orthorhombic Y<sub>6</sub>AlS<sub>4</sub> (Cmcm, no. 63); r2SCAN; average volume per atom: 23 A^3/atom
rhombohedral Ac<sub>2</sub>Ga<sub>2</sub>Te (R-3m, no. 166); r2SCAN+D4; average volume per atom: 30 A^3/atom
triclinic GaSe<sub>2</sub> (P1, no. 1); r2SCAN+rVV10; average volume per atom: 25 A^3/atom
trigonal Ba<sub>2</sub>SrS<sub>3</sub> (P-3m1, no. 164); MACE-MPA-0 (machine-learned potential); average volume per atom: 32 A^3/atom
La3YO6 (R-3); r2SCAN; average volume per atom: 17 A^3/atom
ScTiCoRu (P4mm); r2SCAN; average volume per atom: 15 A^3/atom
rhombohedral GeSb<sub>2</sub>Te<sub>4</sub> (R-3m, no. 166), under biaxial strain of +3% in the (0001) plane; PET-OMat-S (machine-learned potential); average volume per atom: 30 A^3/atom
Ti4Fe3Ir2Sb3 (R3m); r2SCAN; average volume per atom: 17 A^3/atom